Simulation summary

- CrB-type CaSi (space group Cmcm): GGA-PBEsol conventional cell volume (8 atoms) 184.0 Å³
- TaTiRu₃Co₃ (space group P4̄m2): GGA-PBEsol conventional cell volume (Z = 1) 102.0 Å³